Calculated properties

Calculations on La2FeAlO6 (R-3) (ion: O, by: vacancy, directions: 3) with a search for hops corrected in HSE06 (with a learned potential, which alone relaxed some or all structures) (remark: here with no correction for the supercell's size) yield a HSE06 hybrid-functional 3D percolation barrier for oxygen vacancy hopping of 0.54 eV. With HSE06 (on a learned potential's structures, which DFT didn't relax again where its forces were small, with any size correction from that potential's own relaxations, and in HSE06's lattice), we obtain for Lu2Mn2O7 (Fd-3m) a HSE06 hybrid-functional 3D percolation barrier for oxygen vacancy hopping of 0.90 eV.